Simulation summary

1. H12CuGeN2O6 [P-1]: PBEsol+D3 (remark: another spin order may be lower) magnetic moment 1.00 μB per formula unit
2. AgAu7CoSn3 [#44]: HSE06 (remark: doubtful; another spin order may be lower) magnetic moment 1.80 μB per formula unit
3. OTeZr [#63]: r2SCAN+rVV10 magnetic moment 0.00 μB per formula unit
4. Hg2KMo2NbSe4Te2 [#63]: r2SCAN+rVV10 magnetic moment 0.00 μB per formula unit
5. AgGdSi [#189]: HSE06 (remark: other calculations of this phase find no net moment) magnetic moment 7.05 μB per formula unit
6. SrNi3Ge2 [P63/mmc]: r²SCAN magnetic moment 0.00 μB per formula unit
7. Ge3Si [R-3m]: r²SCAN magnetic moment 0.00 μB per formula unit
8. AgF6V [#12]: r²SCAN magnetic moment 0.00 μB per formula unit
9. L12 Pt3Sc: PBEsol magnetic moment 0.00 μB per formula unit
10. D019 Mn3Sn: r²SCAN magnetic moment 0.00 μB per formula unit
11. sarcopside-type Ni3O8P2: PBE+U magnetic moment 0.00 μB per formula unit
12. Al2As4Ca3 [#15]: r²SCAN magnetic moment 0.00 μB per formula unit
13. As2SrZn2 [#164]: HSE06 magnetic moment 0.00 μB per formula unit
14. AuLu3O4 [#63]: r²SCAN magnetic moment 0.00 μB per formula unit
15. SrAlSi [P-6m2]: r2SCAN+rVV10 magnetic moment 0.00 μB per formula unit
16. LuFeCo [P4122]: r²SCAN magnetic moment 3.3 μB per formula unit